r2SCAN+rVV10 run on La2CoSb3 [Pnma] finished: D_calc = 6.76 g/cc, energy above the convex hull of competing phases = 160 meV atom⁻¹, cohesion energy = 4.53 eV atom⁻¹, electronic density of states at the Fermi level N(EF) = 0.23 per eV per atom
r2SCAN+rVV10 run on Si4O5(PO4)2 [P1] finished: D_calc = 2.36 g/cc, energy above the convex hull of competing phases = 33 meV atom⁻¹, cohesion energy = 6.10 eV atom⁻¹